Simulation summary

Crystal	Symmetry	Case	Method	Mean magnitude of ms(Nb) inside atomic spheres [μ_B]
BaNbxSn1−xO3 (x = 0.5)	Pm-3m	chemically disordered alloy	r²SCAN	0.38